Calculated properties

r²SCAN gives AlCo4CuSe8 (F-43m) (at 300 K) a third-order force as a percentage of the second-order force for classical thermal displacements of 15, a 100 × τ_4ph⁻¹/τ_total⁻¹ for heat-carrying modes of 4 and a Wigner coherence term as a percentage of total κL of 2.
r²SCAN+rVV10 gives BaP3 (C2/m) (at 300 K) a third-order force as a percentage of the second-order force for classical thermal displacements of 18, a 100 × τ_4ph⁻¹/τ_total⁻¹ for heat-carrying modes of 5 and a Wigner coherence term as a percentage of total κL of 2.
r²SCAN predicts that iron distannide (I4/mcm) (at 600 K) has a third-order force as a percentage of the second-order force for classical thermal displacements of 25, a 100 × τ_4ph⁻¹/τ_total⁻¹ for heat-carrying modes of 13 and a Wigner coherence term as a percentage of total κL of 5.
r²SCAN gives O6PdSr4 (R-3c) (at 300 K) a third-order force as a percentage of the second-order force for classical thermal displacements of 16, a 100 × τ_4ph⁻¹/τ_total⁻¹ for heat-carrying modes of 6 and a Wigner coherence term as a percentage of total κL of 10.
r²SCAN gives Ni3Sn4 (C2/m) (at 300 K) a third-order force as a percentage of the second-order force for classical thermal displacements of 20, a 100 × τ_4ph⁻¹/τ_total⁻¹ for heat-carrying modes of 6 and a Wigner coherence term as a percentage of total κL of 4.
r²SCAN predicts that beryllium sulfide (P63mc) (at 300 K) has a third-order force as a percentage of the second-order force for classical thermal displacements of 15, a 100 × τ_4ph⁻¹/τ_total⁻¹ for heat-carrying modes of 4 and a Wigner coherence term as a percentage of total κL of 2.
r²SCAN gives CaAl4O7 (C2/c) (at 300 K) a third-order force as a percentage of the second-order force for classical thermal displacements of 14, a 100 × τ_4ph⁻¹/τ_total⁻¹ for heat-carrying modes of 10 and a Wigner coherence term as a percentage of total κL of 12.
r²SCAN+U gives Li2FeF5 (C2/c) (at 300 K) a third-order force as a percentage of the second-order force for classical thermal displacements of 22, a 100 × τ_4ph⁻¹/τ_total⁻¹ for heat-carrying modes of 19 and a Wigner coherence term as a percentage of total κL of 32.